Calculated properties

niobium molybdenum nitride (NbMoN$_2$) (P6$_3$/mmc) by RPBE → unit cell volume (Z = 2) 85.46 Å³, volume per atom 10.68 Å³
Ba$_3$GeS$_4$O (R3m) by MACE-MPA-0 (machine-learned potential) → unit cell volume (hexagonal axes, Z = 3) 793.3 Å³
sodium neodymium sulfide (NaNdS$_2$) (R$\bar{3}$m) by PET-OMat-S+D3(BJ) (machine-learned potential) → unit cell volume (hexagonal axes) 282.4 Å³, number of formula units Z 3, volume per atom 23.53 Å³
molybdenum cobalt nickel silicide (MoCoNiSi$_6$) (Imm2) by GGA-PBEsol → unit cell volume (18 atoms) 245.9 Å³
BSe (P-3m1) by optPBE-vdW → unit cell volume (4 atoms) 68.58 Å³
titanium gallium nitride (Ti$_6$GaN) (R$\bar{3}$) by MACE-MPA-0 (machine-learned potential) → unit cell volume (hexagonal axes) 366.0 Å³, number of atoms in the cell 24
titanium hafnium vanadium germanide (Ti$_2$HfVGe$_2$) (P$\bar{4}$m2) by PET-MAD-S 1.6 (machine-learned potential) → unit cell volume 99.95 Å³, number of atoms in the cell 6
Ta3WRu2 (P4/mmm) by PET-MAD-S 1.6 (machine-learned potential) → unit cell volume 96.92 Å³, number of atoms in the cell 6, volume per atom 16.15 Å³
Sc3TiPt12 (P4/mmm) by r2SCAN meta-GGA → unit cell volume 249.0 Å³, number of formula units Z 1, volume per atom 15.56 Å³
Na$_{12}$BeTe$_3$F$_8$ (I$\bar{4}$3m) by r2SCAN meta-GGA → unit cell volume 831.8 Å³, number of formula units Z 2
lanthanum cobalt silicide (LaCo$_2$Si$_2$) (Fmmm) by GGA-PBEsol (remark: doubtful: it relaxed to a cell whose proportions differ from the given one's by over 8%) → unit cell volume 311.6 Å³, number of formula units Z 4
NaCa$_6$LaCd$_7$As$_6$Se$_6$ (Pm) by r²SCAN+rVV10 → unit cell volume 687.1 Å³, number of atoms in the cell 27
yttrium gallium silicide (Y$_6$GaSi$_2$) (P$\bar{6}$2m) by GGA-PBEsol → unit cell volume 221.3 Å³, number of atoms in the cell 9
rubidium thallium selenide (RbTlSe) (P2$_1$/m) by r²SCAN+rVV10 → unit cell volume 219.6 Å³, number of atoms in the cell 6
calcium nickel silicide (CaNi$_2$Si$_3$) (I$\bar{4}$m2) by r2SCAN meta-GGA → unit cell volume 367.4 Å³, number of formula units Z 4
SnZrGe$_2$Se$_8$ (Pmm2) by PBE+D3(BJ) → unit cell volume 287.7 Å³, number of formula units Z 1
Ag-Zn compound AgZn$_4$ (C2/m) by vdW-DF-cx → unit cell volume (Z = 2) 141.9 Å³
Mn-Ir-Al compound MnIr$_3$Al$_4$ (Pmmm) by r2SCAN meta-GGA → unit cell volume 107.7 Å³, number of atoms in the cell 8
mercury magnesium selenide (HgMgSe$_2$) (Cmc2$_1$) by r2SCAN meta-GGA → unit cell volume 450.0 Å³, number of atoms in the cell 16, volume per atom 28.12 Å³
V-Ru-Ir compound VRuIr$_6$ (Immm) by r2SCAN meta-GGA → unit cell volume 223.2 Å³, number of formula units Z 2
BiTeAt (P$\bar{3}$m1) by rev-vdW-DF2 → unit cell volume (6 atoms) 236.9 Å³, volume per atom 39.49 Å³
silver oxide (Ag$_2$O$_3$) (Fdd2) by GGA-PBEsol → unit cell volume 495.2 Å³, number of atoms in the cell 40
niobium phosphide (NbP) (P$\bar{6}$m2) by PBE+rVV10L → unit cell volume 32.08 Å³, number of formula units Z 1
NiFe2O4 (P4122) by r²SCAN+rVV10 → unit cell volume (Z = 4) 283.9 Å³